Task: estimate the r2SCAN+rVV10 result for cubic At$_6$Fr$_2$RbSc [Fm$\bar{3}$m].
Answer: NN Sc–At separation 2.96 Å, NN Rb–At separation 3.44 Å and NN Fr–At separation 4.53 Å

Task: estimate the r²SCAN result for hexagonal N$_3$PTi$_4$ [P6$_3$/mmc].
Answer: bulk elastic modulus 247 GPa

Task: estimate the r²SCAN result for $\mathrm{B_{i}}$ in monoclinic Ca$_2$Ga$_3$Zn [Cm].
Answer: binding energy of a single interstitial B atom -1.78 eV, excess volume of the cell with one added B atom over the pristine cell 8.4 Å^3 and change in total magnetic moment of the cell on adding one B atom 0.00 μ_B

Q: What does r²SCAN give for the (100) face of tetragonal Al$_2$LaPt$_2$ [P4/nmm]?
A: The work function Φ is 3.9 eV.

Q: What does r²SCAN give for ZnBeSe2 [P-4m2]?
A: The B/G ratio is 1.78, the longitudinal wave speed c$_L$ is 5.09 km s⁻¹, the S-wave velocity V$_S$ is 2.88 km s⁻¹, the mean sound velocity v$_m$ is 3.21 km s⁻¹, the Θ$_D$ is 352 K and the minimum phonon thermal conductivity is 0.82 W/mK.

Task: estimate the GGA-PBEsol result for $\mathrm{Vac_{Ni}}^{×}$ (next to 4 Fe and 8 Ni) in tetragonal FeNi$_6$Zn [P4/mmm] (32-atom supercell, elemental reference states).
Answer: energy of formation 2.0 eV

Q: What does r²SCAN give for tetragonal Mg$_3$Pt$_{12}$Ta [P4/mmm]?
A: The perceptual lightness L* is 85, the CIELAB a* (+ red, − green) is -2, the b* value is 3 and the C*$_{ab}$ is 4.

Task: estimate the MS-PBEl result for cubic AgAuMgZr [F$\bar{4}$3m].
Answer: calculated band gap 0.0 eV

Q: What does r²SCAN give for orthorhombic BaF$_6$Zr [Cmme]?
A: The frequency of the strongest IR mode is 460 cm^-1, the absolute infrared intensity of the most intense band is 696 km/mol, the IR intensity summed over all modes is 2709 km/mol and the highest LO frequency of the IR-active modes is 594 cm^-1.

Task: estimate the r²SCAN result for orthorhombic Cu$_{11}$Y$_3$ [Immm].
Answer: formation energy per atom -0.2 eV/atom

Task: estimate the r2SCAN+U result for trigonal CeO$_6$SbTi [P312].
Answer: magnetization 0.096 T

Task: estimate the r²SCAN result for triclinic Cu$_5$Pd$_4$Ta [P$\bar{1}$].
Answer: DOS at the Fermi level (SOC included) 0.40 per eV per atom

Q: What does HSE06 give for Y2Se3 [C2/m] (+3% biaxial strain in the (001) plane, other dimensions held) (remark: without LO-TO splitting)?
A: The ω$_{max}$(Γ) is 216 cm^-1.

Task: estimate the r²SCAN result for tetragonal Al$_3$ZnZr$_{12}$ [P4/mmm].
Answer: mean atomic volume 21 Å³ per atom

Q: What does r2SCAN+U shifted to the HSE06 gap give for monoclinic AlF$_6$FeIn [C2]?
A: The long-wavelength index of refraction is 1.57, the optical dielectric constant is 2.48, the refractive index n (λ = 589 nm) is 1.61, the long-wavelength Δn is 0.015, the birefringence value (Δn) at λ = 589 nm is 0.022 and the Abbe coefficient is 26.

Q: What does r2SCAN + SOC give for electrons in rucklidgeite (Bi$_2$PbTe$_4$) (remark: The undoped crystal's own electrons and holes change the coefficient by 10 μV/K or more up to 10¹⁸ per cm³ at 300 K, up to 10¹⁹ at 600 K and up to 10²⁰ at 900 K, and the second set's often at heavier doping and lower temperature too. Those values, of which some even have their sign reversed, hang on the gap, and on giving electrons and holes the same relaxation time. r2SCAN usually makes a gap too narrow. HSE06 gives these bands a gap of 0.11 eV)?
A: The highest power factor normalised by the relaxation time at 300 K is 11 ×10¹⁰ W/(m K² s).